{"compound": "Sc4S4Se", "space_group": "P-1, triclinic", "method": "MACE-MPA-0 (machine-learned potential)", "unit cell volume [Å³]": 183.2, "number of formula units Z": 1, "volume per atom [Å³]": 20.36}
{"compound": "FeRuRhSn", "space_group": "F-43m", "method": "DFT (r2SCAN)", "cell volume (Z = 4) [Å³]": 238.6}
{"compound": "ordered Cd0.25Hg0.75S", "space_group": "P-43m, cubic", "method": "PET-OMat-S (machine-learned potential)", "unit-cell volume (8 atoms) [Å³]": 214.1}
{"compound": "Zn2Be2S3Se", "space_group": "P3m1, trigonal", "method": "PET-MAD-S 1.6+D3(BJ) (machine-learned potential)", "cell volume V [Å³]": 139.5, "number of formula units Z": 1}
{"compound": "AlGaInP3", "space_group": "Cm, monoclinic", "method": "PBE+D3", "volume of the conventional unit cell (Z = 4) [Å³]": 541.2}
{"compound": "AgLiB2", "space_group": "R3m, rhombohedral", "method": "DFT (PBEsol)", "unit cell volume (hexagonal axes, Z = 3) [Å³]": 132.4}
{"compound": "TaAuBr6", "space_group": "R-3, rhombohedral", "method": "SevenNet-0 (machine-learned potential)", "unit cell volume (hexagonal axes, Z = 3) [Å³]": 739.7}
{"compound": "gamma-TiAl", "space_group": "P4/mmm", "method": "PET-MAD-S 1.6 (machine-learned potential)", "volume of the conventional unit cell (2 atoms) [Å³]": 32.19, "volume per atom [Å³]": 16.10}
{"compound": "La2VTcO6", "space_group": "R-3", "method": "r²SCAN+U", "unit cell volume (hexagonal axes) [Å³]": 375.3, "number of formula units Z": 3}
{"compound": "Hf4Cu4Sn2Si2As3P", "space_group": "Fmm2", "method": "SevenNet-0 (machine-learned potential)", "unit cell volume [Å³]": 1088, "number of formula units Z": 4, "volume per atom [Å³]": 17.00}
{"compound": "PdAuAgIn", "space_group": "I-4m2", "method": "hybrid DFT (HSE06)", "cell volume [Å³]": 140.1, "number of atoms in the cell": 8}
{"compound": "AlNi4W", "space_group": "F-43m, cubic", "method": "hybrid DFT (HSE06)", "remark": "doubtful", "unit-cell volume [Å³]": 284.8, "number of formula units Z": 4}
{"compound": "ScAlO3 (scandium aluminate)", "space_group": "R-3, rhombohedral", "method": "AM05", "cell volume V (hexagonal axes, Z = 6) [Å³]": 294.7}
{"compound": "Fr2CdNiF6", "space_group": "P63/mmc", "method": "r²SCAN+U", "unit cell volume (40 atoms) [Å³]": 696.4}
{"compound": "CuPS3", "space_group": "P4_2/mnm, tetragonal", "method": "DFT (PBEsol)", "unit-cell volume (Z = 4) [Å³]": 407.9}
{"compound": "GaIn5P6", "space_group": "P3m1, trigonal", "method": "GFN1-xTB (tight binding)", "unit cell volume (Z = 1) [Å³]": 309.2}
{"compound": "CdAg2GeS2TeSe", "space_group": "P1, triclinic", "method": "PET-MAD-S 1.6 (machine-learned potential)", "conventional cell volume (Z = 1) [Å³]": 205.4, "volume per atom [Å³]": 25.68}
{"compound": "Ag3BiSe4", "space_group": "P-43m", "method": "WC", "volume of the unit cell (Z = 1) [Å³]": 219.2}
{"compound": "ordered Mg3As1.5P0.5", "space_group": "P-3m1, trigonal", "method": "r²SCAN+rVV10", "cell volume V [Å³]": 411.6, "number of atoms in the cell": 20, "volume per atom [Å³]": 20.58}
{"compound": "Al15AgNi2Co3", "space_group": "Cm, monoclinic", "method": "MACE-MPA-0 (machine-learned potential)", "unit cell volume [Å³]": 608.9, "number of atoms in the cell": 42}
{"compound": "PdIrBa2O6", "space_group": "Fm-3m, cubic", "method": "mBEEF", "unit cell volume (40 atoms) [Å³]": 547.1, "volume per atom [Å³]": 13.68}
{"compound": "Rb5PI2", "space_group": "P4/mmm, tetragonal", "method": "DFT (PBEsol)", "cell volume (8 atoms) [Å³]": 485.8}
{"compound": "L12 AlZr3", "method": "DFT (r2SCAN)", "conventional cell volume (Z = 1) [Å³]": 83.84}
{"compound": "AlPS2Se2", "space_group": "C2, monoclinic", "method": "WC", "conventional cell volume (Z = 2) [Å³]": 284.7}